Simulation summary

Formula & Symmetry & System & Theory & Remark & Result \\
\hline
Ni1 Si1 Ti1 & C2/m, no. 12 & - & SevenNet-0 (machine-learned potential) & - & formation energy per atom -0.78 eV atom⁻¹ \\
In3 Ru1 & P4$_{2}$/mnm, no. 136 & germanium-on-indium substitution, 4c lattice site at (0, 0.5, 0) in reduced coordinates & r2SCAN with HSE06 band edges & further charges may be stable & (+/0) defect level above the top of the valence band 0.56 eV; donor ionization energy (+/0) 0.01 eV \\